Computed values

When monoclinic BaS2 (barium disulfide) [C2/c, monoclinic] is calculated with r2SCAN+rVV10, the gap slope with pressure is -5.7 meV/GPa, the theoretical gap slope with log volume is 0.23 eV, the theoretical least direct gap slope with log volume is 0.34 eV and the hydrostatic bulk modulus is 39.9 GPa. When orthorhombic AlBa3P3 [Cmce, orthorhombic] is calculated with r2SCAN + spin-orbit coupling, the valence spin splitting is 0.00 meV, the valence spin splitting coefficient α is 0.00 eV Å, the conduction spin splitting is 0.00 meV and the conduction spin splitting coefficient α is 0.00 eV Å.